DFT results

Within PET-MAD-S 1.6 (machine-learned potential), SrAgPb (space group P-62m) (remark: doubtful: it relaxed to a cell whose proportions differ from the given one's by over 8%) is found to have a unit-cell volume (Z = 3) of 258.0 Å³.